Simulation summary

## orthorhombic CoFe (Cmm2)
MEAM (force field) results
volume of the conventional unit cell (Z = 6): 136.8 Å³

## tetragonal KSr2Hf2TiON5 (P4/nmm)
r2SCAN results
volume of the conventional unit cell (Z = 2): 385.4 Å³

## monoclinic CdHg2MgS4 (Cm)
HSE06 results
volume of the conventional unit cell (16 atoms): 399.6 Å³

## monoclinic Sc2Si2Se7 (C2/m)
r2SCAN results
volume of the conventional unit cell: 575.1 Å³
number of atoms in the cell: 22